Simulation summary

Formula  Symmetry  Case  Method  Remark  Result
NaKO  P4/nmm, tetragonal  -  r2SCAN, of the electrons alone, at long wavelengths  -  birefringence 0.030; refractive index 1.703
VTaN2  P-6m2, hexagonal  at the lattice parameters of TaNbN2  PBEsol  doubtful  density of states within about 0.2 eV of the Fermi level 0.086 states/eV per atom
W2Ti  I4/mmm, tetragonal  -  EAM (force field)  -  bulk modulus 221 GPa
Ag3TlS2  C2/m, monoclinic  -  DD-r2SCANH with spin-orbit coupling  -  theoretical band gap 1.3 eV
CPN3  R-3c, rhombohedral  -  HSE06  -  static permittivity 14
ScAg2Ga  Fm-3m  -  r2SCAN  -  net moment 0.0 μB per atom
Al3InN2As2  P-4m2, tetragonal  -  PBEsol  -  lowest optical phonon at the zone centre (negative if imaginary) 46.26 cm⁻¹
PbSiF6  R-3m  -  HSE06+D3  -  theoretical least direct gap 7.94 eV; density 6.02 g/cm³; energy above competing phases -53 meV/atom
cubic Cs3Sb  Fm-3m, cubic  -  r2SCAN+rVV10  -  volume 47 Å³ per atom
Ge2N3H  Cmc21  -  HSE06  -  theoretical band gap 4.6 eV
Mo2WNbS8  P3m1, trigonal  biaxial ε∥ = +2.25%, (0001) plane  PBE+D3(BJ)  -  lattice constant a 3.258 Å; lattice constant c 23.86 Å; density 5.489 g/cm³; mean distance to the nearest neighbour 2.433 Å; shortest distance from S to its first shell of neighbours 2.423 Å; longest distance from S to its first shell of neighbours 2.456 Å
CoRbCsH5  P21/m, monoclinic  -  HSE06  -  theoretical band gap 3.2 eV